| Crystal | Space group | Method | Remark | Result |
|---|---|---|---|---|
| BiCdPuSb | Pmmm | r2SCAN+rVV10 | - | volume of the unit cell 103.8 Å³; number of atoms in the cell 4; volume per atom 25.94 Å³ |
| Be3GaAlSi6O18 | P-31c | r2SCAN | - | unit cell volume 685.6 Å³; number of atoms in the cell 58; volume per atom 11.82 Å³ |
| GeCdZn₅Se₇ | R3m | PET-OMat-S (machine-learned potential) | - | cell volume V (hexagonal axes) 1072 Å³; number of formula units Z 3 |
| HgCdZnSe₂Te | Cm | LDA | - | unit-cell volume 660.7 Å³; number of formula units Z 4; volume per atom 27.53 Å³ |
| AlPd₈Ge₂ | Immm | r2SCAN | - | volume of the unit cell 329.8 Å³; number of formula units Z 2 |
| Mn3Co20B6 | Fm-3m | r2SCAN | - | volume of the conventional unit cell 1139 Å³; number of atoms in the cell 116; volume per atom 9.820 Å³ |
| Na₂H₂Te | C2/c | r2SCAN | - | conventional cell volume 400.6 Å³; number of formula units Z 4 |
| Cr₄ScP₂ | P4₂/mnm | PBE | - | cell volume V (14 atoms) 180.5 Å³ |
| Ir₂MoMg | P4/mmm | r2SCAN | - | volume of the conventional unit cell 59.59 Å³; number of atoms in the cell 4 |
| Ti₂CuRu | P4/mmm | MACE-MPA-0 (machine-learned potential) | - | unit cell volume (Z = 1) 57.74 Å³; volume per atom 14.44 Å³ |
| RuNiBaGe₂ | F222 | HSE06 | - | unit-cell volume (20 atoms) 411.4 Å³ |
| BiSbTe₃ | R3m | PET-OMAD-S+D3(BJ) (machine-learned potential) | - | unit cell volume (hexagonal axes) 458.3 Å³; number of atoms in the cell 15 |
| Li2Au | I4/mcm | r2SCAN | - | unit-cell volume 214.0 Å³; number of atoms in the cell 12 |
| GaInCu₂Se₄ | I-4 | PBEsol | - | unit cell volume 386.8 Å³; number of atoms in the cell 16 |
| TaCrS₂Se₂ | P3m1 | LDA | - | unit cell volume (Z = 1) 106.1 Å³ |
| A-type Pm₂O₃ | - | r2SCAN | - | unit cell volume (Z = 1) 74.94 Å³ |
| Ti2WAl3 | R-3m | SevenNet-l3i5 (machine-learned potential) | - | conventional cell volume (hexagonal axes) 295.0 Å³; number of formula units Z 3; volume per atom 16.39 Å³ |
| In₂NiY | Cmcm | BLYP | - | unit cell volume (Z = 4) 353.3 Å³ |
| Al₂AgAsSe₂ | I-4m2 | HSE06 | - | volume of the conventional unit cell 290.0 Å³; number of atoms in the cell 12 |
| AgAuO₂ | R-3m | LDA | - | cell volume (hexagonal axes) 175.7 Å³; number of formula units Z 3; volume per atom 14.64 Å³ |
| PbHgB4C16N16 | P-3m1 | HSE06+D3 | - | cell volume V 654.4 Å³; number of atoms in the cell 38; volume per atom 17.22 Å³ |
| CuKBr₃ | P2₁/c | r2SCAN+U+rVV10 | - | cell volume 544.4 Å³; number of atoms in the cell 20 |
| VK₂RbO₄ | Cc | r2SCAN | - | unit cell volume 593.0 Å³; number of atoms in the cell 32; volume per atom 18.53 Å³ |
| Sn₉Si₇ | P3m1 | TM | doubtful: the cell isn't fully relaxed | unit-cell volume 436.6 Å³; number of atoms in the cell 16 |